| formula | theory | remark | vibrational thermal conductivity at 600 K in the Allen–Feldman model [W/(m K)] |
|---|---|---|---|
| C:H glass (49 at.% H, ρ = 1.626 g/cm³) | r2SCAN+rVV10 | a learned potential made the glass; this method failed its lab check; its conductivities tend to be low | 1.10 |